We ran OFR2 on HfAg2Cs2Se3S (P1) and found that its calculated E_gap is 2.11 eV.
We ran r2SCAN + SOC on Pt4Pd3Cr (I4/mmm) and found that its orbital moment of Cr for c-axis magnetisation is 0.074 μB and its m_orb(Cr) for M ∥ a is 0.124 μB.
When BaSn2S3 (C2/c) is calculated with r2SCAN+rVV10, the valence-band separation Ev1 − Ev2 is 0.13 eV.
We ran r²SCAN on FeLaGe (P4/nmm) and found that its near-Fermi-level density of states (DOS, window half-width ≈ 0.4 eV) is 0.831 states/eV per atom, its Hill-averaged shear modulus GH is 35.16 GPa, its Hill Young's modulus EH is 89.21 GPa, its stiffness matrix element C11 is 158.6 GPa, its stiffness matrix element C12 is 62.50 GPa and its stiffness matrix element C13 is 35.35 GPa.
We ran r²SCAN on SnGe5Si (P-1) and found that its calculated min. direct gap is 0.55 eV.
When a neutral Fe antisite on the As site in Fe3As (Pm-3n) (cell size N_atoms = 32) is calculated with PBEsol+DMFT, the largest local d moment surviving at long times in the paramagnet is 1.869 μB and the highest instantaneous on-site magnetic moment of the d electrons is 2.396 μB.
We ran r²SCAN on ZnIn4Ga3 (C2/m) and found that its unscreened free-carrier plasma energy ħω_p is 7.77 eV, its smallest principal value of unscreened ħω_p is 6.73 eV, its lowest volume plasmon energy Ep is 12.00 eV, its plasmonic quality factor −ε1/ε2 at 633 nm is 1.6, its solar absorptance αs (opaque) is 13 % and its visible light transmittance of a 10 nm film is 10 %.
When wurtzite indium phosphide (P6_3mc) (-2.4% axial strain in the [11-20] direction) is calculated with DFT-LDA, the lowest optical phonon frequency at Γ (imaginary shown as negative) is 49.58 cm^-1.
When the tetragonal Nb5Se4(110)/cubic TiRu(100) interface is calculated with r2SCAN+rVV10, the work of separation W_sep is 2.36 J/m², the minimum atom–atom distance between film and substrate is 2.39 Å and the work function of Nb5Se4 minus that of TiRu is -0.01 eV.
We ran r²SCAN on Ti2CTe (R3m) and found that its bandgap calculated with spin–orbit coupling (SOC) is 0.00 eV.
We ran r2SCAN+U on Li4MnSiO6 (C2) and found that its net spin moment is 0.00 μB per atom.
We ran PBE0 on the Mg–vacancy complex (Mg_{Al}–v_{Al}) in alpha-alumina (R-3c) (remark: Mg_Al–v_Al(-4) may not be converged; Mg_Al–v_Al can rearrange into a lower defect) and found that its (4-/3-) defect level above the top of the valence band is 3.11 eV.
When GaAuSeTe (R3m) is calculated with r2SCAN+D3(BJ), the near-Fermi-level density of states (DOS, window half-width ≈ 0.2 eV) is 0.621 states/eV per atom.
When a randomly mixed alloy of Ni0.5Cr0.5B (Cmcm) is calculated with r²SCAN, the mean abs. μ_spin in Ni spheres is 0.09 μB and the mean abs. μ_spin in Cr spheres is 0.91 μB.
We ran DFT-LDA on InPd3 (Pm-3m) (+0.8% axial strain in the [111] direction) and found that its near-Fermi-level density of states (DOS, window half-width ≈ 0.2 eV) is 0.853 states/eV per atom and its mean Fermi velocity ⟨vF⟩ is 3.408 10⁵ m/s.
In experiments on unstrained NpH2 (fluorite, Fm-3m), the density is 10.41 g/cm³. When fcc neptunium dihydride (biaxially strained by +1.6% in the (001) plane) is calculated with GGA-PBEsol (remark: not the ground state), the ρ is 11.62 g/cm^3, the average distance from each atom to its closest neighbor is 2.231 Å, the minimum first-shell distance around Np is 2.231 Å, the longest center-to-vertex distance in the Np coordination polyhedron is 2.231 Å and the strain perpendicular to the (001) plane is -2.682 %.
When AlGa2P3 (I-4m2) is calculated with HSE, the calculated E_gap is 2.27 eV.
When MgNi2Si (Pnma) is calculated with r²SCAN, the ε2^inter(3 eV) is 10 and the ε2^inter(5 eV) is 8.1.
We ran r²SCAN on Ca6CSb2O (Fm-3m) and found that its net spin moment is 0.00 μB per atom.
We ran r2SCAN+D3(BJ) on a neutral native Te interstitial in ordered PtSe1.8Te0.2 (P3m1) (cell size N_atoms = 45) and found that its near-Fermi-level density of states (DOS, window half-width ≈ 0.4 eV) is 0.248 states/eV per atom.
When P63/mmc Zr(0001) on Fm-3m K2O(111) is calculated with r2SCAN+rVV10, the minimum atom–atom distance between film and substrate is 3.74 Å and the interface dipole barrier is 2.27 eV.
We ran r²SCAN on Hf2ON2 (P1) and found that its electron density-of-states effective mass is 0.64 m_e, its effective DOS Nc (T = 300 K) is 1.3e+19 per cm³, its energy separation between the two lowest conduction bands is 0.64 eV, its hole mass is 1.8 m_e, its DOS effective mass m*_DOS (holes) is 2.5 m_e and its valence band effective density of states Nv at 300 K is 1e+20 per cm³.
We ran r²SCAN on Zn3Ti4 (P6/mmm) and found that its 450 nm reflectance is 49 %, its 550 nm reflectance is 57 %, its 633 nm reflectance is 58 % and its 650 nm reflectance is 57 %.
When the M'-type GdTaO4(001)/hexagonal WSe2(0001) interface is calculated with r2SCAN+rVV10, the work of separation W_sep is 0.345 J/m², the minimum atom–atom distance between film and substrate is 3.07 Å and the interface dipole barrier is 0.113 eV.
We ran r2SCAN+rVV10 on Ra2PoF2 (I4/mmm) and found that its valence-band separation Ev1 − Ev2 is 0.00 eV.
When interstitial Bi in BiSbTe3 (P2/m) is calculated with r2SCAN+rVV10 with HSE06 band edges (remark: further charges may be stable), the (1+/3+) defect level above the top of the valence band is 0.51 eV and the (1+/3+) defect level below the bottom of the conduction band is 0.12 eV.
When holes in InNbO4 (C2/m) is calculated with HSE06 + SOC, the absolute Seebeck coefficient S(T = 300 K) at doping level N = 1e+18 cm⁻³ is 697 μV K⁻¹, the absolute Seebeck coefficient S(T = 300 K) at doping level N = 1e+19 cm⁻³ is 498 μV K⁻¹, the absolute Seebeck coefficient S(T = 300 K) at doping level N = 1e+20 cm⁻³ is 301 μV K⁻¹ and the absolute Seebeck coefficient S(T = 300 K) at doping level N = 1e+21 cm⁻³ is 112 μV K⁻¹.
When Bi on Se's site in Zn3BeSe4 (P-43m) is calculated with the study of a defect (r2SCAN, against HSE06's band edges), the mid-gap defect formation energy in the most favourable chemical-potential limit is 1.76 eV.
We ran r²SCAN on GaCuZr (Imm2) and found that its magnitude of the Ga quadrupole coupling constant is 32.3 MHz and its highest nuclear quadrupole resonance frequency of gallium is 16.2 MHz.
We ran r2SCAN with HSE06 band edges on a missing Zr atom in Zr3O3N2 (Cmcm) (4c position, (x, y, z) = (0, 0.19, 0.25)) and found that its luminescence band width at 300 K for capture of an electron by the defect with charge +1 is 0.71 eV.
When Ca vacancy in Ba2CaPd3O6 (Fmmm) is calculated with r2SCAN with HSE06 band edges (remark: further charges may be stable), the unpaired-spin count for q = -1 is 1 and the unpaired-spin count for q = -2 is 0.00.
When orthorhombic BaMgF4(010) on hexagonal LaSeF(10-12) is calculated with r2SCAN+rVV10 with HSE06 band edges, the valence band offset ΔEv (positive if lower in LaSeF) is -4.45 eV and the conduction band offset ΔEc (positive if lower in LaSeF) is 2.56 eV.